We ran r2SCAN on La5Ga2Bi (I4/mcm) and found that its number of electrons in occupied 4p states per Ga atom is 2.1, its gallium 4p band centre (filled states only, Fermi level at zero) is -1.16 eV, its number of electrons in occupied 6s states per Bi atom is 1.6, its bismuth 6s band centre (filled states only, Fermi level at zero) is -10.93 eV, its number of electrons in occupied 6p states per Bi atom is 3.7 and its bismuth 6p band centre (filled states only, Fermi level at zero) is -2.57 eV.
We ran r2SCAN on CuGaSTe (I212121) and found that its density is 5.346 g/cc, its mean nearest-neighbour (NN) spacing is 2.398 Å, its a is 5.655 Å, its lattice constant b is 5.715 Å, its c-axis length is 11.26 Å and its mean distance between the gallium site and the 4 closest atoms is 2.474 Å.
When BaSr5O6 (C2/m) is calculated with r2SCAN, the bulk elastic modulus is 89 GPa.
We ran r2SCAN+rVV10 on CeN (Fm-3m) and found that its magnetic moment per atom is 0.33 Bohr magnetons per atom.
When K3NpO2F5 (I41/a) is calculated with r2SCAN+U, the electric field gradient (EFG) V_zz at oxygen nuclei is 3.38 ×10²¹ V/m², the electric field gradient asymmetry η at the oxygen nucleus is 0.18, the absolute value of the nuclear quadrupole coupling constant of oxygen is 2.09 MHz and the highest ν_NQR(O) is 0.624 MHz.
We ran r2SCAN on SrCu2O3 (Cmmm) and found that its computed smallest valence-to-conduction band separation at the same k-point is 1.35 eV.
We ran r2SCAN on Sr5Au2Sn (I4/mcm) and found that its plasma frequency ω_p is 1.83 eV, its rms Fermi velocity ⟨v_F²⟩^(1/2) is 2.67 ×10⁵ m/s, its ρ_0 × λ is 42.6 ×10⁻¹⁶ Ω m², its lowest plasma frequency ω_p is 1.75 eV, its maximum Drude plasma frequency is 1.87 eV and its resistivity–mean free path product along the best axis is 41.6 ×10⁻¹⁶ Ω m².
When In3Pt2 (C2/m) is calculated with PET-OMat-S (machine-learned potential), the volume is 20.8 Å³/atom.
When LuMn4Al8 (I4/mmm) is calculated with r2SCAN, the number of electrons in occupied 5d states per Lu atom is 2.4, the lutetium 5d band centre (filled states only, Fermi level at zero) is -2.60 eV, the number of electrons in occupied 4f states per Lu atom is 14, the lutetium 4f band centre (filled states only, Fermi level at zero) is -4.86 eV, the number of electrons in occupied 3d states per Mn atom is 5.9 and the manganese 3d band centre (filled states only, Fermi level at zero) is -2.37 eV.
When C5H14Cl2N2O3Pt (P-1) is calculated with r2SCAN+rVV10, the number of electrons in occupied 2p states per C atom is 2.9, the C 2p-band center vs. VBM (occupied states) is -5.16 eV, the number of electrons in occupied 2p states per O atom is 4.7, the O 2p-band center vs. VBM (occupied states) is -4.87 eV, the number of electrons in occupied 3p states per Cl atom is 5.5 and the Cl 3p-band center vs. VBM (occupied states) is -2.43 eV.
We ran r2SCAN with HSE06 band edges on a Mg-on-Li antisite defect in LiMg4Os2H13 (P6_3/mmc) (in equilibrium with the phases into which the crystal would decompose) (remark: further charges may be stable) and found that its defect formation enthalpy with the Fermi energy at midgap is -0.54 eV.
We ran r2SCAN on the (010) surface plane of LaAsS3 (Pna2_1) (top layer S, then 2 S) and found that its γ_surf is 0.56 J m-2.
We ran r2SCAN+rVV10 with HSE06 band edges on cubic Mg2Sn(111) covered by cubic LaSe(100) (remark: this method failed a lab check: a barrier's change between two metals on one substrate) and found that its Schottky barrier height for electrons is -0.142 eV and its Schottky barrier height for holes is 0.183 eV.
When antiperovskite Sc3InN (Pm-3m) (at 600 K) is calculated with r2SCAN (remark: metallic, and in good metals electrons carry most of the heat; by r2SCAN, their part is 34 W/(m K) at 300 K; the lattice part leaves out scattering by electrons, so may be too high), the κ_ph is 7.5 W m⁻¹ K⁻¹, the lattice thermal conductivity without isotope scattering is 7.5 W m⁻¹ K⁻¹, the lattice thermal conductivity κ_L for 100 nm grains is 5.5 W m⁻¹ K⁻¹, the phonon thermal diffusivity is 3.3 mm²/s, the volumetric heat capacity at constant volume is 2.26 MJ/(m³ K) and the anharmonic phonon line width in % of frequency (heat-capacity-weighted average) is 1.5.
We ran MACE-MPA-0 (machine-learned potential) on YCd2SbO6 (R3) (+0.75% shear strain between [0001] and [11-20]) and found that its strain energy is 0.148 meV atom⁻¹ and its shear stress is 0.466 GPa.
We ran r2SCAN on Ca6In2O (Fm-3m) and found that its reflectivity at 450 nm is 51 %, its reflectivity at 550 nm is 50 %, its reflectivity at 633 nm is 56 % and its reflectivity at 650 nm is 57 %.